Computed values

Cu2ZnGeS3Te [Cm], +4.5% shear strain between [001] and [010] by PBEsol (remark: doubtful: the gap is so narrow that the bands may be crossed or inverted) => computed energy band gap 0.12 eV
InK<sub>3</sub>I<sub>4</sub> [I4/mmm, tetragonal], +3% strain along [100], no Poisson relaxation by LDA => energy difference ΔE with respect to the unstrained lattice 4.298 meV/atom, uniaxial stress (+ tensile, − compressive) 1.081 GPa
WO<sub>2</sub>Cl<sub>2</sub> (tungsten dichloride dioxide) [Pmc2<sub>1</sub>, orthorhombic], sulfur on the chlorine site, equilibrated with the crystal's decomposition phases by r²SCAN+rVV10 with HSE06 band edges (remark: further charges may be stable) => ΔH<sub>f</sub> (E<sub>F</sub> = E<sub>VBM</sub> + E<sub>g</sub>/2) 1.57 eV
AlNb<sub>6</sub>Sb (221) surface [Pm-3, cubic] by PBEsol => workfunction 3.88 eV
TiPu<sub>2</sub>Rb<sub>2</sub>Se<sub>6</sub> [C2/m, monoclinic] by r²SCAN+rVV10 shifted to the HSE06 gap => computed optical absorption onset relative to E<sub>g</sub> 0.31 eV, energy at which direct absorption first reaches 10 per micrometre 1.44 eV, direct absorption coefficient at 589 nm 17 per μm, ideal solar cell efficiency for a 0.5 μm thick absorber with direct absorption only 22.4 %
Ge2VN4 [P63/mmc] by r²SCAN => cell volume per atom 11.2 Å3/atom
Al<sub>2</sub>NiTa [P4/mmm, tetragonal] by rev-vdW-DF2 => cell volume per atom 14.2 Å3/atom
CuHgTeBr [Pmma] by r²SCAN with independent particles and HSE06's gap, where absorption reaches 1 per μm => absorption onset (α = 1 μm⁻¹) 2.23 eV
double perovskite calcium orthotellurate, nitrogen on the oxygen site, at (0.17, 0.18, 0.45), Wyckoff 4e, for the growth condition that minimizes the defect's E<sub>f</sub> by r²SCAN with HSE06 band edges => ΔH<sub>f</sub> (E<sub>F</sub> = E<sub>VBM</sub> + E<sub>g</sub>/2) 3.71 eV
Li2InNpO6 [R3] by r²SCAN => computed minimum vertical band gap in the presence of SOC 0.98 eV
BaPb2IF5 [P4/nmm] by r²SCAN with spin–orbit coupling => spin splitting of the valence band 0.00 meV, α (VB spin splitting) 0.00 eV Å, CB spin splitting 0.00 meV, conduction band spin splitting parameter α<sub>c</sub> 0.00 eV Å
orthorhombic silver aluminate (010) surface, top layer O, then AgAl, from the bulk band edges by HSE06 => surface electron affinity χ 4.99 eV
scheelite-type calcium tungstate, applied [110]–[001] shear of +3.38% by HISS => lowest zone-center optical phonon frequency (negative if imaginary) 84.63 1/cm
NbGaBa<sub>2</sub>O<sub>6</sub> [Fm-3m, cubic], titanium on the niobium site by HSE06 (remark: further charges may be stable) => charge-state transition level (+1/−1) referenced to the VBM 0.87 eV, charge-state transition level (+1/−1) under the CBM 3.94 eV
NiBaTeO<sub>6</sub> [P312, trigonal], 300 K by r²SCAN+U => median group velocity of heat-carrying phonons along the direction of lowest thermal conductivity 2.1 km s⁻¹, median lifetime of heat-carrying phonons along the direction of lowest thermal conductivity 17 ps
KNbO<sub>3</sub>/Y<sub>0.5</sub>Bi<sub>0.5</sub>Sc<sub>0.75</sub>Lu<sub>0.25</sub>O<sub>3</sub>, strained to SrTiO<sub>3</sub> (001) by a dielectric-dependent hybrid with spin–orbit coupling (remark: this method failed a lab check: barrier for electrons) => conduction-band offset (Y<sub>0.5</sub>Bi<sub>0.5</sub>Sc<sub>0.75</sub>Lu<sub>0.25</sub>O<sub>3</sub> minus KNbO<sub>3</sub>) 2.327 eV